Q: What does r²SCAN give for orthorhombic AgScSbS$_{4}$ (Imma)?
A: The mean interband ε2 from 800 to 2500 nm is 1.5.

Q: What does r²SCAN give for Bi2AuO5 (P4/ncc)?
A: The mean interband ε2 from 800 to 2500 nm is 5.5.

Q: What does r²SCAN give for tetragonal NiRhPt$_{6}$ (P4/mmm)?
A: The mean interband ε2 from 800 to 2500 nm is 66.

Task: estimate the r²SCAN result for tetragonal Mg$_{2}$Rh$_{2}$IrZn$_{5}$ (P4/mbm).
Answer: mean interband ε2 from 800 to 2500 nm 23

Q: What does r²SCAN give for SrCo2P2N (I4/mmm)?
A: The mean interband ε2 from 800 to 2500 nm is 19.

Task: estimate the r2SCAN+rVV10 result for Sr2Pd3BiSb4 (P-4m2).
Answer: mean interband ε2 from 800 to 2500 nm 24

Q: What does r²SCAN give for rhombohedral La$_{3}$Pt$_{8}$Cu (R3m)?
A: The mean interband ε2 from 800 to 2500 nm is 37.

Q: What does r²SCAN give for La3Ir4Ge4 (Immm)?
A: The mean interband ε2 from 800 to 2500 nm is 31.

Task: estimate the r²SCAN result for ZrGa2Al (I-4m2).
Answer: mean interband ε2 from 800 to 2500 nm 14

Q: What does r²SCAN give for orthorhombic MgZrAuIn (Pmmm)?
A: The mean interband ε2 from 800 to 2500 nm is 25.

Q: What does r²SCAN give for tetragonal TiPt$_{8}$ (I4/mmm)?
A: The mean interband ε2 from 800 to 2500 nm is 55.

Q: What does r²SCAN give for tetragonal LaRhPF (P4/nmm)?
A: The mean interband ε2 from 800 to 2500 nm is 15.

Q: What does r²SCAN give for tetragonal HfPt$_{6}$Sn (P4/mmm)?
A: The mean interband ε2 from 800 to 2500 nm is 24.

Task: estimate the r2SCAN+rVV10 result for monoclinic LaY$_{2}$ScSb$_{4}$ (P2/m).
Answer: mean interband ε2 from 800 to 2500 nm 10

Task: estimate the r²SCAN result for TaPd2Cu (I4/mmm).
Answer: mean interband ε2 from 800 to 2500 nm 29

Task: estimate the r²SCAN result for hexagonal ZrNiAs (P6$_{3}$/mmc).
Answer: mean interband ε2 from 800 to 2500 nm 18

Task: estimate the r²SCAN result for SrPd2AsP (I4mm).
Answer: mean interband ε2 from 800 to 2500 nm 15

Task: estimate the r²SCAN result for La2Au3Al4Ge (P-4m2).
Answer: mean interband ε2 from 800 to 2500 nm 33

Q: What does r²SCAN give for tetragonal MgTiCu$_{4}$Zn$_{2}$ (P4/mmm)?
A: The mean interband ε2 from 800 to 2500 nm is 37.

Q: What does r²SCAN give for rhombohedral Ti$_{6}$GeN (R$\bar{3}$m)?
A: The mean interband ε2 from 800 to 2500 nm is 31.

Task: estimate the r²SCAN result for MgIn8 (I4/mmm).
Answer: mean interband ε2 from 800 to 2500 nm 84

Q: What does r²SCAN give for tetragonal Cu$_{2}$AuSiSe$_{4}$ (I$\bar{4}$2m)?
A: The mean interband ε2 from 800 to 2500 nm is 7.3.

Task: estimate the r²SCAN result for TiWB3 (Cmcm).
Answer: mean interband ε2 from 800 to 2500 nm 43

Q: What does r²SCAN give for orthorhombic LaCo$_{2}$PN (Cmcm)?
A: The mean interband ε2 from 800 to 2500 nm is 29.

Task: estimate the r²SCAN result for hexagonal Hf$_{5}$Sn$_{3}$O (P6$_{3}$/mcm).
Answer: mean interband ε2 from 800 to 2500 nm 27

Task: estimate the r²SCAN result for tetragonal Y$_{2}$MgAu$_{4}$Si$_{3}$ (P$\bar{4}$m2).
Answer: mean interband ε2 from 800 to 2500 nm 32

Q: What does r²SCAN give for tetragonal Ru$_{4}$AgGa$_{5}$ (P4/mmm)?
A: The mean interband ε2 from 800 to 2500 nm is 21.

Q: What does r²SCAN give for ScTi2Ir3 (P4/mmm)?
A: The mean interband ε2 from 800 to 2500 nm is 25.

Q: What does r²SCAN give for YRh3In2 (P-3m1)?
A: The mean interband ε2 from 800 to 2500 nm is 34.

Q: What does r²SCAN give for TiVGeC (P-3m1)?
A: The mean interband ε2 from 800 to 2500 nm is 35.

Q: What does r²SCAN give for tetragonal Li$_{2}$ScSbO (P4/mmm)?
A: The mean interband ε2 from 800 to 2500 nm is 7.6.

Task: estimate the r²SCAN result for orthorhombic Au$_{2}$Zn$_{3}$ (Cmcm).
Answer: mean interband ε2 from 800 to 2500 nm 41